Computed values

Compound	Space group	Case	lab value	Functional	Remark	n	Δn
tetragonal TiLi₂GeO₅	P4/nmm	r2SCAN-D4 optimized structure	-	r2SCAN meta-GGA	of the electrons alone, at long wavelengths	1.87	0.0789
orthorhombic Ta₂CaO₆	-	-	-	HSEsol	of the electrons alone, at long wavelengths	2.07	0.152
Ge-I	-	r2SCAN-D4 optimized structure	refractive index = 4.02 (infrared range)	r2SCAN meta-GGA	of the electrons alone, at long wavelengths	4.12	0.000